Crystal, Space group, System, Theory, Remark, Result, measured
Ni5PdS8, "F-43m, #216", -, DFT (r2SCAN), -, G 42.0 GPa; modulus of elasticity 112 GPa; Poisson's ratio (μ) 0.33; crystal density 5.03 g/cm3; hydrostatic bulk modulus 109 GPa; elastic anisotropy (universal index) 0.02, -
ordered HgSe0.25S0.75, "Pmn2_1, #31", "V_Se, optimal growth conditions for forming the defect", r²SCAN+rVV10 with HSE06 band edges, further charges may be stable, formation energy at the VBM for charge state +2 -0.24 eV; formation energy at the VBM for charge state +1 0.06 eV; formation energy at the VBM for charge state 0 0.36 eV, -
CaYNi4Sn2, "P-6m2, #187", -, DFT (r2SCAN), "metallic, and in good metals electrons carry most of the heat", "bulk/shear modulus ratio 1.69; longitudinal speed of sound 4.19 km/s; sound velocity v_T (shear mode) 2.41 km/s; mean sound velocity v_m 2.68 km/s; Θ_D 301 K; κ_L,min 0.72 W m⁻¹ K⁻¹", -
La3BeInS7, "P6_3, #173", calculated at 300 K, DFT (r2SCAN), -, lattice thermal conductivity κ_L in the a direction 1.5 W m⁻¹ K⁻¹; b-axis lattice thermal conductivity 1.5 W m⁻¹ K⁻¹; phonon thermal conductivity parallel to c 2.5 W m⁻¹ K⁻¹, -
Ba3V2O8, "R-3m, #166", -, DFT (r2SCAN), -, maximum phonon frequency 935 cm⁻¹; highest LO phonon frequency at Γ 935 cm⁻¹; average phonon frequency ⟨ω⟩ 331 cm⁻¹; T_D derived from the average phonon frequency 635 K; width of the widest forbidden frequency range between phonon bands 370 cm⁻¹; vibrational energy at 0 K 61.5 meV per atom, -
ordered Ge0.125Si0.875O2(01-11) surface, "P3_121, #152", "terminated by 3 O over O, from the bulk band edges", DFT (r2SCAN), -, valence band maximum below the vacuum level 8.3 eV, -
LaAgC, "C2/m, #12", -, DFT (r2SCAN), -, bulk modulus K 66 GPa, -
Tl2Sn2S5, C2/c, -, r²SCAN and r²SCAN+rVV10, -, electronic contribution to the dielectric constant 7.29; ionic dielectric constant 11.4; index of refraction 2.70; refractive index anisotropy (Δn) 0.227; normal-incidence reflectivity from ε_∞ 0.211; electronic polarisability 37.8 Å³ per formula unit, -
a-Ge31As26Se20S23 (at.%), -, -, r²SCAN with HSE06's shift, "a learned potential made the glass; this method failed a lab check: Tauc gap, between like materials", theoretical Tauc gap energy E_T 1.072 eV, -
Ba5Pt2GaO11, "Pnma, #62", -, DFT (r2SCAN), -, formation energy from the elements -2.1 eV per atom, -
Co2TiIn, "Fm-3m, #225", -, DFT (r2SCAN), -, reflectivity (450 nm) 54 %; reflectivity (550 nm) 49 %; reflectivity (633 nm) 51 %; reflectivity (650 nm) 50 %, -
ZnPtO2, "Pm, #6", -, DFT (r2SCAN), -, theoretical VBM–CBM gap 0.0 eV, -
CaSO4, "P6_222, #180", -, r²SCAN+rVV10, -, formation energy from the elements -2.4 eV per atom, "formation enthalpy = -339.21 kcal/mol, or -2.4516 eV/atom (soluble, β)"
InTa3S6, "P6_3/mcm, #193", -, DFT (r2SCAN), -, "CIELAB lightness L* 60; CIELAB a* (+ red, − green) -2; CIE b* -5; C* 6", -
KOH·4H2O(100) surface, "P2_1/c, #14", "terminated by H over OH2, from the bulk band edges", r²SCAN+rVV10, -, surface electron affinity χ 0.4 eV, -
WGeO4, "P-42_1m, #113", -, TPSS, -, theoretical VBM–CBM gap 0.0 eV, -